Calculated properties

## Mg4B6O12Se in I-43m
r2SCAN results
remark: signs depend on the cell's orientation
piezoelectric coefficient e14: 0.47 C/m2

## Cu₃BSe₄ in I4̄2m
r2SCAN results
Drude plasma energy ħΩ_p: 3.07 eV
rms band velocity at the Fermi level: 3.41 ×10⁵ m/s
ρ0λ product: 19.9 ×10⁻¹⁶ Ω m²
minimum unscreened plasma frequency: 2.94 eV
maximum plasma energy ħω_p: 3.32 eV
best-axis ρλ: 18.2 ×10⁻¹⁶ Ω m²

## UCuP₂ in I4/mmm, +4.5% (001) biaxial strain, out-of-plane dimension fixed
PBEsol results
electronic DOS in a window of about ±0.2 eV centered on the Fermi energy: 1.618 states/eV per atom
spin polarisation in the vicinity of the Fermi level: 77.12 %
maximum site-projected spin moment: 1.545 μB
energy difference ΔE with respect to the unstrained lattice: 55.88 meV atom⁻¹
average in-plane stress (σxx + σyy)/2 (tensile > 0): 11.08 GPa

## K₂AgMnBr₅ in Cmc2₁
r2SCAN+U+rVV10 results
Ag-site Vzz: 4.32 ×10²¹ V/m²
asymmetry parameter of the electric field gradient at Ag: 0.60
Mn-site Vzz: -1.47 ×10²¹ V/m²
asymmetry parameter of the electric field gradient at Mn: 0.54
unsigned quadrupole coupling constant (QCC) of Mn: 11.7 MHz
highest NQR transition frequency for Mn: 3.34 MHz